DFT results

According to HSE06, zinc-blende TeZn has a hole Fermi surface complexity factor (HSE06) of 2.0, a m_h* in the lightest direction (HSE06) of 0.46 m_e, a HSE06 hole effective mass along the heaviest direction of 0.46 m_e, a smallest HSE06 direct gap between the top two valence bands near the band edge of 0.00 eV, an assured hole Fermi surface complexity factor (HSE06) of 2.0 and an assured hole density-of-states effective mass (HSE06) of 0.73 m_e.